Simulation summary

Ag3 Fe1 [No. 221] / GGA-PBE (remark: not the ground state) / net moment 2.97 μB/formula unit
Cd4 S3 Te1 [No. 215] / HSE06+D3 / net magnetic moment 0.00 μB/formula unit
monoclinic FeAsO4 / HISS (remark: not the ground state) / magnetic moment 5.00 μB/formula unit
YMg4Cu [Cmmm] / r²SCAN / magnetic moment 0.00 μB per formula unit
Al1 B6 O18 Sr6 Y1 [No. 148] / r²SCAN / total spin moment per formula unit 0.00 μB
Ag1 Ni1 Pt4 [No. 123] / HISS / total spin moment 1.92 μB per formula unit
YHgV3O8 [Cmc21] / r²SCAN / net moment per formula unit 0.00 μB
Mg1 Sb2 Sr1 [No. 44] / r²SCAN / magnetic moment 0.00 μB per formula unit
ThBiAs [P4/nmm] / r²SCAN / net moment per formula unit 0.00 μB
MnCoPdNi [Pmm2] / r²SCAN (remark: another spin order may be lower) / total magnetic moment 6.81 μB per formula unit
Ni3 Rh3 Zn1 [No. 148] / r²SCAN / total spin moment per formula unit 4.3 μB
Hf2 O6 Th1 [No. 162] / r²SCAN / magnetic moment 0.00 μB per formula unit